Calculated properties

Q: What does DFT-r2SCAN give for HfTaFe₂ in Fm3̄m?
A: The mean atomic volume is 15 A^3/atom.

Q: What does HISS give for CsRb₃Gd₄Se₈ in R3̄m?
A: The mean atomic volume is 32 A^3/atom.

Task: estimate the DFT-r2SCAN result for SrRu₂Al₂B in P4/mmm.
Answer: mean atomic volume 17 A^3/atom

Task: estimate the DFT-r2SCAN result for CrMnZn in Imm2.
Answer: mean atomic volume 14 A^3/atom